Simulation summary

## Ca1 Nb6 Sn6 (#191)
r²SCAN results
average interband ε₂ between 800 and 2500 nm: 39

## Cu1 Mg2 N1 (#63)
r²SCAN results
average interband ε₂ between 800 and 2500 nm: 15

## Cr3Mn (P4/mmm)
r²SCAN results
average interband ε₂ between 800 and 2500 nm: 20

## LaNiO3 (R-3c)
r2SCAN+U results
average interband ε₂ between 800 and 2500 nm: 6.5